Computed values

* HfGeO4 in I-4m2: PBEsol single-crystal elastic constant C33 261.4 GPa, single-crystal elastic constant C44 44.91 GPa, νH 0.354, aggregate compressional wave velocity VP 6.110 km/s, S-wave velocity of the polycrystalline material 2.903 km/s, elastic Debye temperature θD 421.2 K
* Pb₂Ti₂O₅ in P4/mmm: PBEsol single-crystal elastic constant C33 106.8 GPa, single-crystal elastic constant C44 41.80 GPa, νH 0.294, aggregate compressional wave velocity VP 4.925 km/s, S-wave velocity of the polycrystalline material 2.659 km/s, elastic Debye temperature θD 370.1 K
* Y₂BiO₂ in I4/mmm: PBEsol single-crystal elastic constant C33 114.9 GPa, single-crystal elastic constant C44 24.78 GPa, νH 0.285, aggregate compressional wave velocity VP 4.220 km/s, S-wave velocity of the polycrystalline material 2.314 km/s, elastic Debye temperature θD 284.7 K [experiment: Debye temperature = 256 K (polycrystal, calorimetric, nominal x = 1.6 sample, low-temperature fit, specific heat)]
* Pt₄Cd in R3̄m: PBEsol single-crystal elastic constant C33 351.2 GPa, single-crystal elastic constant C44 49.85 GPa, νH 0.380, aggregate compressional wave velocity VP 4.090 km/s, S-wave velocity of the polycrystalline material 1.801 km/s, elastic Debye temperature θD 242.3 K